| crystal | space group | method | remark | result |
|---|---|---|---|---|
| Hf4Zr16O37S | P1 | DFT-r2SCAN | - | cell volume 716.9 Å³; number of atoms in the cell 58; volume per atom 12.36 Å³ |
| HoPO4 | I41/amd | DFT-PBE | - | cell volume 290.9 Å³; number of atoms in the cell 24 |
| BiSrPbSbO6 | #216 | PET-MAD-S 1.6 (machine-learned potential) | - | cell volume 608.8 Å³; number of formula units Z 4 |
| Li2Cu2Pd | #166 | r2SCAN+D3(BJ) | - | cell volume (hexagonal axes) 178.9 Å³; number of formula units Z 3 |
| NiPtGe | #59 | PET-MAD-S 1.6 (machine-learned potential) | - | cell volume 83.44 Å³; number of atoms in the cell 6; volume per atom 13.91 Å³ |
| SrSi4O9 | C2 | vdW-DF2 | - | cell volume (Z = 2) 326.6 Å³ |
| Cs3InSn4 | Pmn21 | DFT-r2SCAN | - | cell volume (Z = 2) 786.2 Å³ |
| La2SrSe4 | #227 | DFT-PBEsol | - | cell volume (56 atoms) 1955 Å³ |
| Co3MoB2 | #191 | DFT-HSE06 | doubtful: a missing or small moment may come from starting with too little spin, or none | cell volume 55.68 Å³; number of formula units Z 1 |
| VLi8O6 | #148 | DFT-r2SCAN | - | cell volume (hexagonal axes) 363.2 Å³; number of formula units Z 3 |
| VNbP | #189 | DFT-PBEsol | - | cell volume 122.5 Å³; number of formula units Z 3 |
| Sn4Rh4CaSr3 | #107 | r2SCAN+D3(BJ)-ATM | - | cell volume (24 atoms) 596.8 Å³ |